Formula  Space group  System  Theory  Remark  Result
tetragonal intermetallic YbAu2  #139  -  r²SCAN  -  sizes of spin moments (with spin-orbit coupling, Yb) 0.24 μB
tetragonal Rb2NbCl6 (rubidium niobium chloride)  #139  -  r²SCAN+rVV10  -  nearest neighbours (Nb–Cl) 2.38 Å; nearest neighbours (Rb–Cl) 3.49 Å
AlGaN2(0001) contacted by ErSi  -  -  r²SCAN with HSE06 band edges  this method failed its lab check; 4f levels left out  electron barrier 0.86 eV; hole barrier 3.33 eV
orthorhombic intermetallic LaNi2Al3  #63  -  r²SCAN  -  field gradient Vzz (La) -14.6 ×10²¹ V/m²; field gradient's asymmetry (La) 0.51; quadrupole coupling size (La) 72.8 MHz; highest NQR line (La) 15.2 MHz; field gradient Vzz (Ni) -2.41 ×10²¹ V/m²; field gradient's asymmetry (Ni) 0.32
CdTe(001) contacted by ErSi  -  -  r²SCAN  -  interface energy 0.03 J/m²
AgCu8  I4/mmm  +2.4% biaxial strain in the (001) plane  GFN1-xTB (tight binding)  -  energy relative to the unstrained cell 2.303 meV/atom; mean in-plane stress, positive in tension 0.893 GPa
monoclinic Cu2NiO2 (copper nickel oxide)  #15  -  r²SCAN+U  -  net magnetic moment 0.00 μB/atom
tetragonal PdGe4 (palladium germanide)  #125  -  r²SCAN+rVV10  -  states at the Fermi level 0.40 per eV per atom